First-principles data

(001)-oriented PbIn4Sr3 surface (Cmcm, no. 63), Sr-terminated, with In beneath by DFT-r2SCAN → electron work function 2.95 eV
La2N (P4/mmm, no. 123) by DFT-PBEsol → lowest zone-center optical phonon frequency (negative if imaginary) 91.42 cm-1, phonon resistivity ρ_ph perpendicular to c at T = 300 K 32.73 uOhm cm, c-axis electron-phonon resistivity at 300 K 45.93 uOhm cm, λ_ep 0.820, mean free path of electrons at 300 K 3.515 nm
Cmcm ZrSi2(010) on R-3 ZnGeO3(0001) by r2SCAN+rVV10 → shortest interatomic distance across the interface 2.43 Å, interface dipole 0.134 eV
B2CS (I-42d, no. 122), electrons as charge carriers by HSE06 + SOC → (S²σ/τ)_max at T = 300 K subject to abs(S) ≥ 100 μV/K 7.5 ×10¹⁰ W/(m K² s)
cubic BN(110) grown on cubic FeCo(110) by r2SCAN+rVV10 (remark: an idealized interface; this method failed its lab check) → inverse interfacial capacitance density in the optical limit -1.4 m²/F, added EOT (electronic response only) -0.5 Å
SiSeF8 (P-42_1m, no. 113) by r2SCAN+rVV10 → theoretical density 2.67 g/cm3, decomposition energy ΔE_d (compound minus competing phases) 18 meV per atom, crystal binding energy relative to isolated atoms 4.06 eV/atom
V0.25Cr0.75 (Im-3m, no. 229), random mixed crystal by DFT-r2SCAN → enthalpy of formation 0.03 eV/atom
Bi2SbSe4 (C2/m, no. 12) by r2SCAN+rVV10 → average volume of bismuth atoms by Bader partitioning 25.1 Å3, average volume of antimony atoms by Bader partitioning 25.0 Å3, average volume of selenium atoms by Bader partitioning 33.6 Å3